* (40-1)-oriented F10 Se2 Sr1 surface (C2/c), outermost layer a half-occupied layer of F, subsurface SeF, F, F, a half-occupied layer of F, Sr, 2 F, F, F, SeF, SeF, F, F, 2 F and Sr: r2SCAN+rVV10 occupied surface-state level above the bulk VBM 0.10 eV, average surface stress (f_xx + f_yy)/2 (positive in tension) 0.0 N/m